Computed values

HISS gives tetragonal AgLa2Y in I-4m2 a lowest zone-center optical phonon frequency (negative if imaginary) of -48.35 cm-1.
LAK predicts that orthorhombic TiGeSi in F222 has a mean atomic volume of 15.1 Å³ per atom.
r2SCAN meta-GGA gives tetragonal Cu4Zn in I4/m a L* (CIELAB colour) of 89, a CIELAB a* of 7, a b* of 17 and a chroma C* of 18.
r2SCAN meta-GGA predicts that orthorhombic Sc2Pd3Pt3 in Pmmm has a first-neighbor distance r(Pd–Pt) of 2.81 Å, a minimum Pt–Pt interatomic distance of 2.81 Å and a first-neighbor distance r(Sc–Pd) of 2.81 Å.
r2SCAN meta-GGA gives hexagonal ScPdSn in P-62c a crystallographic density Dx of 7.69 g/cm3, a signed distance to the hull of all other phases (positive above) of -37 meV per atom, a cohesive energy per atom of 4.66 eV per atom and an electronic density of states at the Fermi level N(EF) of 0.33 per eV per atom.
r2SCAN meta-GGA predicts that tetragonal MgZr3N4 in I4/mmm has a L* (CIELAB colour) of 78, a CIELAB a* of 7, a b* of 56 and a chroma C* of 56.
MS2 gives akermanite Ca2MgSi2O7 an E_f of -3.04 eV per atom. Measurements on Ca2MgSi2O7 (P-421m) find a formation enthalpy of -3877.2 kJ/mol (akermanite, 298 K).
r2SCAN meta-GGA gives rhombohedral SrLa3Ni8 in R3m a real part of the relative permittivity at 633 nm of 0.49 and an imaginary part of the dielectric function at 633 nm of 21.
r2SCAN meta-GGA gives orthorhombic BaLaPd2Sn4 in Amm2 (remark: metallic, and in good metals electrons carry most of the heat) a ratio of bulk modulus to shear modulus of 2.31, a longitudinal wave velocity of 3.78 km/s, a transverse sound velocity of 1.98 km/s, a Debye-averaged speed of sound of 2.21 km/s, a θD of 221 K and a glass limit of κ_lat of 0.48 W/(m K).
r2SCAN+U predicts that triclinic Dy2Co(SO4)2(TeO3)2 in P-1 has an E_f of -2.15 eV per atom.
r2SCAN meta-GGA gives hexagonal ScCu3Ga2 in P6_3/mmc an elastic constant C11 of 207 GPa, an elastic constant C12 of 105 GPa, an elastic constant C13 of 68.6 GPa, an elastic constant C33 of 178 GPa and an elastic constant C44 of 54.4 GPa.
r2SCAN meta-GGA gives triclinic BiCuMo2O8 in P1 a Raman shift Δν̃ of the most intense peak of 772 cm-1, a % of total integrated Raman intensity in the dominant peak of 22, a Raman efficiency dS/dΩ of the most intense line of 6700 ×10⁻⁹ per cm per sr, a total Raman scattering efficiency S of 30000 ×10⁻⁹ per cm per sr and an average electronic dielectric constant of 7.38.